Simulation summary

AlHf4C2O (space group P-6m2) / r2SCAN / volume 14.3 Å³/atom